Calculated properties

At the r2SCAN+rVV10 and r2SCAN level, demicheleite-(Cl) (BiSCl) shows a frequency of the strongest IR mode of 71 cm-1, an IIR of the strongest band of 493 km/mol, a total IR intensity of 1107 km/mol and a highest longitudinal-optic (LO) polar mode frequency of 310 cm-1. According to r2SCAN+rVV10 and r2SCAN, monoclinic Cl5 Pa1 in C2/c, no. 15 has a frequency of the strongest IR mode of 346 cm-1, an IIR of the strongest band of 312 km/mol, a total IR intensity of 1122 km/mol and a highest longitudinal-optic (LO) polar mode frequency of 383 cm-1. According to DFT (r2SCAN), MgZn2S3 in Imm2 has a frequency of the strongest IR mode of 293 cm-1, an IIR of the strongest band of 412 km/mol, a total IR intensity of 1864 km/mol and a highest longitudinal-optic (LO) polar mode frequency of 404 cm-1. According to r2SCAN and PBEsol+U, LaMnN2 in Pmmn has a frequency of the strongest IR mode of 516 cm-1, an IIR of the strongest band of 2289 km/mol, a total IR intensity of 7471 km/mol and a highest longitudinal-optic (LO) polar mode frequency of 679 cm-1. According to DFT (r2SCAN), rhombohedral O1 P1 Sm1 Zn1 in R-3m, no. 166 has a frequency of the strongest IR mode of 283 cm-1, an IIR of the strongest band of 966 km/mol, a total IR intensity of 3191 km/mol and a highest longitudinal-optic (LO) polar mode frequency of 547 cm-1. At the DFT (r2SCAN) level, orthorhombic Cs1 Mn1 O4 in Pnma, no. 62 shows a frequency of the strongest IR mode of 965 cm-1, an IIR of the strongest band of 440 km/mol, a total IR intensity of 1368 km/mol and a highest longitudinal-optic (LO) polar mode frequency of 1021 cm-1. According to DFT (r2SCAN), orthorhombic Ca2 Cl1 O4 P1 in Pbcm, no. 57 has a frequency of the strongest IR mode of 1059 cm-1, an IIR of the strongest band of 807 km/mol, a total IR intensity of 4588 km/mol and a highest longitudinal-optic (LO) polar mode frequency of 1122 cm-1. At the DFT (r2SCAN) level, cubic F6 Mg1 Zr1 in Fm-3m, no. 225 shows a frequency of the strongest IR mode of 532 cm-1, an IIR of the strongest band of 1936 km/mol, a total IR intensity of 2906 km/mol and a highest longitudinal-optic (LO) polar mode frequency of 665 cm-1. According to r2SCAN+rVV10 and r2SCAN, monoclinic C4H12AgNS5 in Cc, no. 9 has a frequency of the strongest IR mode of 489 cm-1, an IIR of the strongest band of 117 km/mol, a total IR intensity of 1036 km/mol and a highest longitudinal-optic (LO) polar mode frequency of 3151 cm-1. According to r2SCAN+U and HSE06, Ag2CoAlF7 in P-1 has a frequency of the strongest IR mode of 599 cm-1, an IIR of the strongest band of 449 km/mol, a total IR intensity of 2856 km/mol and a highest longitudinal-optic (LO) polar mode frequency of 681 cm-1. At the r2SCAN+rVV10 and r2SCAN level, hexagonal K2 Te2 in P-62m, no. 189 shows a frequency of the strongest IR mode of 125 cm-1, an IIR of the strongest band of 84.8 km/mol, a total IR intensity of 220 km/mol and a highest longitudinal-optic (LO) polar mode frequency of 150 cm-1. According to r2SCAN and HSE06, marcasite-type NaO2 has a frequency of the strongest IR mode of 208 cm-1, an IIR of the strongest band of 75.9 km/mol, a total IR intensity of 245 km/mol and a highest longitudinal-optic (LO) polar mode frequency of 339 cm-1. According to DFT (r2SCAN), monoclinic Be1 F4 Sr1 in P2_1/c, no. 14 has a frequency of the strongest IR mode of 788 cm-1, an IIR of the strongest band of 466 km/mol, a total IR intensity of 1963 km/mol and a highest longitudinal-optic (LO) polar mode frequency of 956 cm-1. At the r2SCAN+rVV10 and r2SCAN level, Sr2SiTe2Se2 in P21/m shows a frequency of the strongest IR mode of 378 cm-1, an IIR of the strongest band of 395 km/mol, a total IR intensity of 1526 km/mol and a highest longitudinal-optic (LO) polar mode frequency of 419 cm-1. According to r2SCAN and PBEsol+U, Sr2MnZrS5 in Cmc21 has a frequency of the strongest IR mode of 140 cm-1, an IIR of the strongest band of 1024 km/mol, a total IR intensity of 4518 km/mol and a highest longitudinal-optic (LO) polar mode frequency of 359 cm-1. At the r2SCAN+U and HSE06 level, monoclinic F5 Fe1 K2 in C2/m, no. 12 shows a frequency of the strongest IR mode of 475 cm-1, an IIR of the strongest band of 388 km/mol, a total IR intensity of 1876 km/mol and a highest longitudinal-optic (LO) polar mode frequency of 574 cm-1. According to DFT (r2SCAN), YS2 in C2/m has a frequency of the strongest IR mode of 224 cm-1, an IIR of the strongest band of 295 km/mol, a total IR intensity of 1094 km/mol and a highest longitudinal-optic (LO) polar mode frequency of 325 cm-1. At the DFT (r2SCAN) level, Bi2ZrO5 in Pnma shows a frequency of the strongest IR mode of 292 cm-1, an IIR of the strongest band of 1628 km/mol, a total IR intensity of 10915 km/mol and a highest longitudinal-optic (LO) polar mode frequency of 636 cm-1. According to r2SCAN+U+rVV10 and HSE06, orthorhombic Cl5 K2 Mo1 O1 in Pnma, no. 62 has a frequency of the strongest IR mode of 324 cm-1, an IIR of the strongest band of 239 km/mol, a total IR intensity of 1470 km/mol and a highest longitudinal-optic (LO) polar mode frequency of 1021 cm-1. At the r2SCAN+U and HSE06 level, Ba2CrMoO6 in I4/mmm shows a frequency of the strongest IR mode of 303 cm-1, an IIR of the strongest band of 5291 km/mol, a total IR intensity of 14435 km/mol and a highest longitudinal-optic (LO) polar mode frequency of 740 cm-1. At the r2SCAN+U and HSE06 level, monoclinic Ca1 Ni1 O8 S2 in C2/m, no. 12 shows a frequency of the strongest IR mode of 1025 cm-1, an IIR of the strongest band of 2296 km/mol, a total IR intensity of 7752 km/mol and a highest longitudinal-optic (LO) polar mode frequency of 1284 cm-1. At the r2SCAN+U and HSE06 level, tetragonal Mo1 O6 Sc1 Zr1 in P4_2nm, no. 102 shows a frequency of the strongest IR mode of 462 cm-1, an IIR of the strongest band of 3460 km/mol, a total IR intensity of 15908 km/mol and a highest longitudinal-optic (LO) polar mode frequency of 808 cm-1. At the DFT (r2SCAN) level, triclinic As1 Ba1 F5 in P-1, no. 2 shows a frequency of the strongest IR mode of 202 cm-1, an IIR of the strongest band of 434 km/mol, a total IR intensity of 1947 km/mol and a highest longitudinal-optic (LO) polar mode frequency of 642 cm-1. According to r2SCAN+rVV10 and r2SCAN, orthorhombic Cl2 Zn1 in Pna2_1, no. 33 has a frequency of the strongest IR mode of 268 cm-1, an IIR of the strongest band of 92.3 km/mol, a total IR intensity of 377 km/mol and a highest longitudinal-optic (LO) polar mode frequency of 329 cm-1.